Simulation summary

1. Ba4Cd4P4BrCl3 (R3m, #160): rev-vdW-DF2 unit cell volume (hexagonal axes) 1426 Å³, number of formula units Z 3
2. VSi3C4 (P3m1, #156): MACE-MPA-0 (machine-learned potential) unit cell volume (8 atoms) 86.90 Å³, volume per atom 10.86 Å³
3. MoBr3 (Pmmn): r2SCANh unit cell volume 507.0 Å³, number of formula units Z 4, volume per atom 31.69 Å³
4. ZnHfSb (P4/nmm): DFT-r2SCAN unit cell volume (6 atoms) 126.3 Å³, volume per atom 21.05 Å³
5. BaCa3Si10O6N12 (P1): DFT-r2SCAN unit cell volume 386.6 Å³, number of formula units Z 1, volume per atom 12.08 Å³
6. InSnO2 (R-3m, #166): SevenNet-0 (machine-learned potential) unit cell volume (hexagonal axes, 12 atoms) 198.2 Å³
7. NiInZrSe3 (P21/m, #11): DFT-r2SCAN unit cell volume 285.1 Å³, number of formula units Z 2, volume per atom 23.76 Å³
8. NaCd2 (I4/mmm, #139): DFT-r2SCAN unit cell volume 139.0 Å³, number of atoms in the cell 6
9. CsKO2 (C2/c): SCAN unit cell volume 362.6 Å³, number of formula units Z 4, volume per atom 22.66 Å³
10. ordered Sr0.5Ca0.5Ag (Fm-3m, #225): r2SCAN+SOC unit cell volume 438.9 Å³, number of atoms in the cell 16
11. ScNi6Si6 (P6/mmm): DFT-r2SCAN unit cell volume (Z = 1) 156.5 Å³, volume per atom 12.04 Å³
12. TiNbGaC (P63mc, #186): DFT-PBEsol unit cell volume 109.5 Å³, number of atoms in the cell 8, volume per atom 13.69 Å³
13. CsFeSe2 (C2, #5): DFT-r2SCAN unit cell volume 994.2 Å³, number of atoms in the cell 32
14. Ba2RuRhGe2 (P-4m2, #115): DFT-HSE06 (remark: doubtful: it relaxed to a cell whose proportions differ from the given one's by over 8%) unit cell volume (6 atoms) 175.1 Å³
15. In2CoNiSb2 (R3m, #160): N12 unit cell volume (hexagonal axes) 343.8 Å³, number of formula units Z 3
16. Ge3S5Se (Cm, #8): r2SCAN+D3(BJ) unit cell volume (18 atoms) 365.1 Å³